Q: What does r2SCAN + SOC give for Ca3AlAs3 [Pnma, #62] (remark: The undoped crystal's own electrons and holes change the coefficient by 10 μV/K or more up to 10¹⁸ per cm³ at 900 K, and the second set's often at heavier doping and lower temperature too. Those values hang on the gap, and on giving electrons and holes the same relaxation time. r2SCAN usually makes a gap too narrow. HSE06 gives these bands a gap of 1.26 eV)?
A: The undoped Seebeck coefficient (600 K) is -449 μV/K and the undoped Seebeck coefficient (900 K) is -389 μV/K.

Task: estimate the r2SCAN and r2SCAN+rVV10 result for BiAsN [Cm].
Answer: static dielectric constant 10.4